At the r²SCAN level, Y2MgS3 (P-3m1, trigonal) shows a density of 4.10 g/cm³, an energy above competing phases of 42 meV/atom, a cohesive energy of 5.16 eV/atom and a states at Fermi level of 0.29 per eV per atom.
At the r²SCAN+rVV10 level, GeMo2O7 (P2/c, monoclinic) shows a density of 4.94 g/cm³, an energy above competing phases of 134 meV/atom and a cohesive energy of 5.53 eV/atom.
At the r²SCAN+rVV10 level, RbSiF5 (Cm, monoclinic) shows a density of 2.66 g/cm³, an energy above competing phases of 44 meV/atom and a cohesive energy of 4.84 eV/atom.
At the r²SCAN level, TiCu2Al (Fm-3m, cubic) (+0.8% biaxial strain in the (001) plane) shows a density of 6.242 g/cm³, a mean distance to the nearest neighbour of 2.594 Å, a shortest distance from Ti to its first shell of neighbours of 2.594 Å, a longest distance from Ti to its first shell of neighbours of 2.594 Å and a strain normal to the (001) plane of -1.117 %.
According to r²SCAN, PtMn2Ni2 (P4/m, tetragonal) (1 + 1 superlattice) has a density of 10.80 g/cm³, a mean distance to the nearest neighbour of 2.546 Å, a lattice constant a of 6.138 Å, a lattice constant c of 3.447 Å, a mean distance from Ni to its 12 nearest neighbours of 2.637 Å and a mean distance from Mn to its 12 nearest neighbours of 2.653 Å.
According to HSE06, BaErCuSe3 (Cmcm, orthorhombic) has a density of 6.53 g/cm³ and an energy above competing phases of -56 meV/atom.
According to r²SCAN+U, La24V7BO48 (Pm, monoclinic) has a density of 5.85 g/cm³ and an energy above competing phases of 75 meV/atom.
At the r²SCAN+D3(BJ) level, NbNO2F6 (C2/m, monoclinic) (at 1 GPa) shows a density of 3.333 g/cm³ and a shortest distance from F to its first shell of neighbours of 1.895 Å.
According to r²SCAN, L21 CuAuZn2 has a density of 11.5 g/cm³.
According to PBEsol, Ti2Sn (P63/mmc) has a density of 6.71 g/cm³, an energy above competing phases of 10 meV/atom and a states at Fermi level of 0.32 per eV per atom.
At the r²SCAN level, CrNi5As (P4/mmm, tetragonal) shows a density of 8.33 g/cm³.
At the r²SCAN+rVV10 level, Al2HfSe5 (P2_1/m, monoclinic) shows a density of 4.98 g/cm³, an energy above competing phases of 21 meV/atom and a cohesive energy of 4.64 eV/atom.
At the r²SCAN level, YIn3S6 (P2_1/m, monoclinic) shows a density of 4.78 g/cm³, an energy above competing phases of 35 meV/atom and a cohesive energy of 4.04 eV/atom. Experimentally, YIn3S6 (orthorhombic, Pbam) has a density of 4.38 g/cm³ (directly measured density).
At the r²SCAN+U level, tetragonal spinel copper manganite shows a density of 5.34 g/cm³. Measurements on CuMn2O4 (Fd-3m) find a density of 5.01 g/cm³.
At the r²SCAN level, NaBe2AlO4 (R-3m, rhombohedral) shows a density of 3.36 g/cm³, an energy above competing phases of 66 meV/atom and a cohesive energy of 5.78 eV/atom.
At the r²SCAN+rVV10 level, Na9RhSi6O18 (R3c) shows a density of 3.29 g/cm³, an energy above competing phases of 23 meV/atom and a cohesive energy of 5.34 eV/atom.